1. AgNiTiS3 (No. 11): hybrid DFT (HSE06) highest Ni on-site moment magnitude within atom-centered spheres 0.96 μ_B